Computed values

| Compound | Symmetry | Theory | Remark | Result |
|---|---|---|---|---|
| triclinic Ni₂WO₅ | P-1 | r2SCAN+U | - | unit cell volume 177.8 Å³; number of atoms in the cell 16; volume per atom 11.11 Å³ |
| Nb2Fe2In | P4/mbm | PBEsol | - | unit-cell volume (10 atoms) 149.4 Å³ |
| monoclinic Mo₅Cu | C2/m | PBEsol | - | volume of the conventional unit cell 179.2 Å³; number of atoms in the cell 12 |
| zinc-blende LaN | - | r2SCAN | - | unit cell volume 176.1 Å³; number of atoms in the cell 8 |
| rhombohedral Sc₃AlO₆ | R3 | PW91 | - | cell volume (hexagonal axes) 330.3 Å³; number of atoms in the cell 30 |
| Li2ThHg | Fm-3m | r2SCAN | - | cell volume V (Z = 4) 325.6 Å³ |
| D022 VAl3 | I4/mmm | PBEsol | - | volume of the conventional unit cell 115.9 Å³; number of formula units Z 2; volume per atom 14.49 Å³ |
| tetragonal ordered PbZr₀.₅Ti₀.₅O₃ | P4/mmm | r2SCAN | - | cell volume (10 atoms) 132.0 Å³ |
| SrAu4Cd2 | I4/mmm | r2SCAN | - | volume of the unit cell (14 atoms) 295.0 Å³ |
| cubic ScIn | Pm-3m | PBE | - | unit cell volume (Z = 1) 45.30 Å³; volume per atom 22.65 Å³ |
| Mg12S10TeSe | C2 | HSE06 | - | volume of the conventional unit cell 1141 Å³; number of formula units Z 2 |
| tetragonal BaZn₂AlSn | I4mm | PBEsol | - | volume of the unit cell (10 atoms) 232.8 Å³ |
| Ba2CdGa2O6 | C2/m | PBEsol+D3(BJ) | - | unit-cell volume (Z = 2) 339.6 Å³ |
| WMoIrAg | Pmma | PET-OMat-S (machine-learned potential) | - | cell volume V (Z = 2) 125.0 Å³ |
| monoclinic Ti₃Ni₄Zn | C2/m | PBEsol | - | volume of the conventional unit cell (16 atoms) 203.5 Å³ |
| monoclinic Cs₂Ti₅O₁₁ | C2/m | r2SCANh | - | unit cell volume (72 atoms) 1071 Å³ |
| trigonal Ba₂SrSb₂ | P-3m1 | LDA | - | unit cell volume 198.7 Å³; number of formula units Z 1 |
| hexagonal Ba₂PdNiSb₂ | P-6m2 | r2SCAN | - | conventional cell volume 175.8 Å³; number of atoms in the cell 6 |
| V2AlB2 | Cmmm | r2SCAN | - | cell volume V (10 atoms) 102.4 Å³ |
| monoclinic MnNbSi₂ | P2₁ | PBEsol | - | unit cell volume (Z = 2) 108.9 Å³ |
| monoclinic RhSn | C2/m | BEEF-vdW | - | unit-cell volume 144.5 Å³; number of formula units Z 4; volume per atom 18.06 Å³ |
| rhombohedral MgZn₄S₅ | R-3m | SevenNet-0 (machine-learned potential) | - | volume of the unit cell (hexagonal axes) 506.4 Å³; number of formula units Z 3 |
| orthorhombic CdHg₂STe₂ | C222 | HISS | - | conventional cell volume (Z = 2) 336.4 Å³ |
| monoclinic TaMoS₄ | Pm | r2SCAN+rVV10 | - | volume of the conventional unit cell (6 atoms) 112.2 Å³ |
| orthorhombic SnS₂ | Pnnm | PBEsol | - | volume of the unit cell 146.5 Å³; number of formula units Z 2; volume per atom 24.42 Å³ |
| tetragonal SnHfO₄ | I4₁/a | MACE-MPA-0 (machine-learned potential) | - | unit cell volume (24 atoms) 279.2 Å³ |
| orthorhombic Co₁₀SiGe | Imm2 | PBEsol | doubtful: it relaxed to a cell whose proportions differ from the given one's by over 8% | unit cell volume 252.7 Å³; number of formula units Z 2; volume per atom 10.53 Å³ |
| Al3InN2PAs | Pmm2 | PBEsol | - | unit cell volume 130.9 Å³; number of formula units Z 1 |
| rhombohedral Y₄Rh₃ | R-3m | r2SCAN | - | cell volume (hexagonal axes) 473.1 Å³; number of formula units Z 3; volume per atom 22.53 Å³ |
| tetragonal CdSnF₆ | P4/mmm | GAM | - | cell volume 161.7 Å³; number of atoms in the cell 8 |
| hexagonal Na₂CdSn | P6₃/mmc | r2SCAN+rVV10 | - | conventional cell volume 213.5 Å³; number of formula units Z 2 |
| triclinic AlVMoO₇ | P-1 | r2SCAN | - | cell volume V (20 atoms) 265.8 Å³ |